{"formula": "BaCeN2", "sg": "P63/mmc", "xc": "DFT (r2SCAN)", "r2SCAN high-frequency relative permittivity": 9.51}
{"formula": "Li4Ge3SiO10", "sg": "P1", "xc": "DFT (r2SCAN)", "r2SCAN high-frequency relative permittivity": 2.61}
{"formula": "CdGaAsS", "sg": "R3m", "xc": "DFT (r2SCAN)", "r2SCAN high-frequency relative permittivity": 8.44}
{"formula": "SnZn2Se4", "sg": "I-42m", "xc": "DFT (r2SCAN)", "r2SCAN high-frequency relative permittivity": 7.13}
{"formula": "Ga6ZnOs4Si", "sg": "P2", "xc": "DFT (r2SCAN)", "r2SCAN high-frequency relative permittivity": 22.03}
{"formula": "Mg3SiO", "sg": "C2/c", "xc": "DFT (r2SCAN)", "r2SCAN high-frequency relative permittivity": 7.99}
{"formula": "In2PbSrGe8N14", "sg": "P1", "xc": "DFT (r2SCAN)", "r2SCAN high-frequency relative permittivity": 5.91}
{"formula": "rutile (TiO2)", "xc": "DFT (r2SCAN)", "r2SCAN high-frequency relative permittivity": 6.99, "measured": "electronic permittivity = 7.3 (rutile, square of refractive index)"}
{"formula": "BaSiTeO6", "sg": "P312", "xc": "DFT (r2SCAN)", "r2SCAN high-frequency relative permittivity": 3.17}
{"formula": "TlAsO2", "sg": "Cc", "xc": "DFT (r2SCAN)", "r2SCAN high-frequency relative permittivity": 4.63}
{"formula": "MgSn2O5", "sg": "Cmcm", "xc": "DFT (r2SCAN)", "r2SCAN high-frequency relative permittivity": 3.49}
{"formula": "Bi2GeS4", "sg": "R-3m", "xc": "DFT (r2SCAN)", "r2SCAN high-frequency relative permittivity": 15.66}
{"formula": "BaSiN2", "sg": "Cmce", "xc": "DFT (r2SCAN)", "r2SCAN high-frequency relative permittivity": 4.90}
{"formula": "ZnTe", "sg": "P6422", "xc": "DFT (r2SCAN)", "r2SCAN high-frequency relative permittivity": 10.86, "measured": "ZnTe (sphalerite, F-43m): electronic permittivity = 7.28"}
{"formula": "GaLaTe2", "sg": "R-3m", "xc": "DFT (r2SCAN)", "r2SCAN high-frequency relative permittivity": 9.93}
{"formula": "In3TbF6", "sg": "R3", "xc": "DFT (r2SCAN)", "r2SCAN high-frequency relative permittivity": 3.60}